First-principles data

4H-silicon carbide (P63mc, No. 186), Pt interstitial
functional: r2SCAN with HSE06 band edges
remark: further charges may be stable
charge-state transition level (+2/+1) referenced to the VBM: 0.82 eV
charge-state transition level (+2/+1) under the CBM: 2.32 eV

Sn2Ag3Ge3P6 (I-43m, No. 217), S-on-P substitution
functional: r2SCAN with HSE06 band edges
remark: further charges may be stable
charge-state transition level (+1/-1) referenced to the VBM: 0.45 eV
charge-state transition level (+1/-1) under the CBM: 0.05 eV

a-In0.1429Ga0.1429Zn0.1429O0.5714, C interstitial, arithmetic mean over sites
functional: hybrid DFT (HSE06)
remark: this method failed its lab check; a learned potential made the glass; often metastable; the carrier often lies away from the defect
charge-state transition level (0/-2) referenced to the VBM: 3.55 eV
charge-state transition level (0/-2) under the CBM: -0.85 eV

ZnO (P63mc), F on O's site, site 2a at 0 0 0.13
functional: DD-RSH-CAM
charge-state transition level (+1/0) referenced to the VBM: 3.75 eV
charge-state transition level (+1/0) under the CBM: 0.03 eV

stannite Cu2CdSiTe4 (I-42m), Cu on Si's site
functional: hybrid DFT (HSE06)
charge-state transition level (-1/-2) referenced to the VBM: 0.66 eV
charge-state transition level (-1/-2) under the CBM: 0.64 eV
charge-state transition level (-2/-3) referenced to the VBM: 1.22 eV
charge-state transition level (-2/-3) under the CBM: 0.07 eV

β-Ga2O3 (C2/m), N on O's site next to S on O's site
functional: PBE0
remark: N_O–S_O(+5) may not be converged; the host may rearrange around N_O–S_O(+5)
charge-state transition level (+5/+3) referenced to the VBM: 1.36 eV

InAgTeSe (I212121, No. 24), Te vacancy
functional: DD-RSH-CAM
charge-state transition level (+2/0) referenced to the VBM: 0.41 eV
charge-state transition level (+2/0) under the CBM: 0.85 eV

wurtz-stannite CdAg2GeS4, Pm-on-Cd substitution
functional: r2SCAN with HSE06 band edges
remark: further charges may be stable; 4f levels left out
charge-state transition level (+1/0) referenced to the VBM: 1.73 eV
charge-state transition level (+1/0) under the CBM: 0.03 eV

double perovskite barium indium tantalate, In antisite on the Ba site
functional: hybrid DFT (HSE06)
remark: further charges may be stable
charge-state transition level (+1/-1) referenced to the VBM: 2.40 eV
charge-state transition level (+1/-1) under the CBM: 3.48 eV
charge-state transition level (-1/-3) referenced to the VBM: 5.15 eV
charge-state transition level (-1/-3) under the CBM: 0.73 eV

AlZnLa3S7 (P63, No. 173), Zn antisite on the Al site
functional: r2SCAN with HSE06 band edges
remark: further charges may be stable
charge-state transition level (+1/-1) referenced to the VBM: 0.51 eV
charge-state transition level (+1/-1) under the CBM: 2.80 eV

GaNdBaO4 (P212121, No. 19), Nd antisite on the Ga site
functional: hybrid DFT (HSE06)
remark: 4f levels left out
charge-state transition level (+2/+1) referenced to the VBM: 0.62 eV
charge-state transition level (+2/+1) under the CBM: 4.85 eV
charge-state transition level (+1/0) referenced to the VBM: 0.63 eV
charge-state transition level (+1/0) under the CBM: 4.84 eV
charge-state transition level (0/-2) referenced to the VBM: 4.51 eV
charge-state transition level (0/-2) under the CBM: 0.96 eV

low quartz (silica), O vacancy adjacent to a H interstitial
functional: hybrid DFT (HSE06)
remark: v_O–H_i(+3) is lower with its parts further apart; v_O–H_i(+3) may not be converged
charge-state transition level (+3/+1) referenced to the VBM: 1.21 eV
charge-state transition level (+3/+1) under the CBM: 6.57 eV

a-Ge0.3333O0.6667, K interstitial, arithmetic mean over sites
functional: hybrid DFT (HSE06)
remark: this method failed its lab check; a learned potential made the glass; only 3 of 6 sites gave a value; the carrier often lies away from the defect
charge-state transition level (+1/0) referenced to the VBM: 5.15 eV
charge-state transition level (+1/0) under the CBM: 0.06 eV

Cd5OS4 (I-4m2, No. 119), O vacancy
functional: r2SCAN with HSE06 band edges
remark: further charges may be stable
charge-state transition level (+2/0) referenced to the VBM: 1.40 eV
charge-state transition level (+2/0) under the CBM: 0.34 eV

RhSF (P3m1, No. 156), Rh vacancy
functional: r2SCAN+rVV10 with HSE06 band edges
charge-state transition level (-1/-2) referenced to the VBM: 1.95 eV
charge-state transition level (-1/-2) under the CBM: 0.10 eV

copper(I) dicyanamide (CuC2N3) (Cmcm, No. 63), Mg-on-Cu substitution
functional: r2SCAN+rVV10 with HSE06 band edges
charge-state transition level (+1/0) referenced to the VBM: 3.17 eV
charge-state transition level (+1/0) under the CBM: 0.23 eV
charge-state transition level (0/-1) referenced to the VBM: 3.30 eV
charge-state transition level (0/-1) under the CBM: 0.10 eV